Sc4Co7Ge6 (Im-3m) was studied in r²SCAN, where its unit cell volume equals 475.7 Å³ and its number of atoms in the cell equals 34.
Ca₃Mn₂FeO₉ (P3m1, no. 156) was studied in MACE-MPA-0 (machine-learned potential), where its cell volume (Z = 1) equals 168.6 Å³.
Within r²SCAN, Sn2Pb2HgTe5 (Cm) is found to have a unit cell volume (Z = 2) of 662.2 Å³.
Within LAK, rock-salt BaO (Fm3̄m, no. 225) is found to have a unit cell volume (8 atoms) of 175.9 Å³.
Within PBE, AlTaO4 (I-4m2) is found to have a unit cell volume of 141.2 Å³, a number of atoms in the cell of 12 and a volume per atom of 11.77 Å³.
Within r2SCAN+rVV10, LiTl₃Zr₂Se₆ (C2/m, no. 12) is found to have a conventional cell volume of 616.3 Å³ and a number of atoms in the cell of 24.
Within BEEF-vdW, CaCo2SiSn (I4mm) is found to have a unit cell volume of 177.0 Å³ and a number of formula units Z of 2.
Within PET-OMAD-S (machine-learned potential), Pb4SSeTe2 (C2/m) is found to have a cell volume V of 481.9 Å³ and a number of formula units Z of 2.